Computed values

formula  symmetry  system  measured  theory  directional harmonic mean hole mass ⟨1/m_h*⟩⁻¹ [m_0]
CdS  R3m, no. 160  under 3 GPa pressure  CdS (P63mc) at ambient pressure: hole mass = 0.8 m_e (density-of-states)  DFT (PBEsol)  0.327